- Ta(O2)F5 (Imm2): HSE06 computed minimum direct band gap 4.86 eV, computed band gap in the presence of spin-orbit coupling 4.73 eV
- Li$_{2}$S$_{3}$SeV$_{2}$ (P3m1, no. 156): HSE06 computed minimum direct band gap 1.51 eV
- Al$_{3}$BC (Pnma, no. 62): HSE06 computed minimum direct band gap 1.31 eV
- cubic perovskite Cl$_{3}$MnTl (Pm-3m, no. 221): HSE06 computed minimum direct band gap 5.12 eV, computed band gap in the presence of spin-orbit coupling 4.59 eV
- AgRhF4 (Cmmm): HSE06 computed minimum direct band gap 2.77 eV, computed band gap in the presence of spin-orbit coupling 2.76 eV
- ClF$_{5}$Mn$_{3}$ (Cmmm, no. 65): r²SCAN+U computed minimum direct band gap 3.54 eV
- PSSe$_{3}$Y (P-1, no. 2): HSE06 computed minimum direct band gap 2.43 eV, computed band gap in the presence of spin-orbit coupling 2.34 eV
- alpha-Mg$_{3}$Sb$_{2}$: PBE0 computed minimum direct band gap 2.35 eV
- Ag$_{5}$Ba$_{2}$S$_{6}$Tb (C2/m, no. 12): HSE06 (remark: 4f levels left out) computed minimum direct band gap 2.41 eV
- InMg$_{2}$PSe$_{2}$ (P6$_{3}$mc, no. 186): HSE06 computed minimum direct band gap 2.47 eV
- AgHoSrTe$_{3}$ (P2$_{1}$/m, no. 11): HSE06 (remark: 4f levels left out) computed minimum direct band gap 1.29 eV, computed band gap in the presence of spin-orbit coupling 1.05 eV, computed minimum direct band gap with spin-orbit coupling 1.13 eV
- BNaO$_{8}$Si$_{3}$ (P-1, no. 2): r2SCAN computed minimum direct band gap 6.11 eV